First-principles data

Calculations on Cl₂Hf₃Tc (space group P4mm) with rev-vdW-DF2 yield a cell volume V (6 atoms) of 119.5 Å³ and a volume per atom of 19.91 Å³.

Calculations on Cs3Rb2Br2I3 (space group I4/mmm) with DFT (PBEsol) yield a cell volume V of 990.3 Å³, a number of formula units Z of 2 and a volume per atom of 49.52 Å³.